Simulation summary

With GGA-PBEsol, we obtain for CMg<sub>2</sub>OSc<sub>6</sub> [Fm-3m] a lowest optical phonon at the zone centre (negative if imaginary) of 70.47 cm⁻¹.

Calculations on PbO [Pnma] (at 1 GPa) with rVV10 yield a lowest optical phonon at the zone centre (negative if imaginary) of 16.94 cm⁻¹.

With PBEsol+D3(BJ), we obtain for CuI [P-3m1] a lowest optical phonon at the zone centre (negative if imaginary) of 46.89 cm⁻¹.

With GGA-PBEsol, we obtain for tetragonal barium peroxide [I4/mmm] (-3% isotropic strain within the (110) plane) a lowest optical phonon at the zone centre (negative if imaginary) of 124.8 cm⁻¹.

Calculations on C15 Co<sub>2</sub>Nb (+3% isotropic strain within the (001) plane) with GGA-PBEsol yield a lowest optical phonon at the zone centre (negative if imaginary) of -81.13 cm⁻¹.

Calculations on Be<sub>2</sub>Hg<sub>2</sub>SSe<sub>3</sub> [P3m1] (lattice parameters set to Cd<sub>2</sub>Be<sub>2</sub>SSe<sub>3</sub> values) with PET-OMAD-S (machine-learned potential) yield a lowest optical phonon at the zone centre (negative if imaginary) of 10.81 cm⁻¹.

Calculations on Cu<sub>2</sub>RuW [Amm2] with GGA-PBEsol yield a lowest optical phonon at the zone centre (negative if imaginary) of 85.61 cm⁻¹, an electron-phonon coupling constant λ of 0.448 and an electrons' mean free path at 300 K of 3.603 nm.

Calculations on Hg<sub>3</sub>SSe<sub>2</sub> [P3m1] (-2.4% [11-20] uniaxial strain, lateral dimensions fixed) with r²SCAN yield a lowest optical phonon at the zone centre (negative if imaginary) of 14.15 cm⁻¹.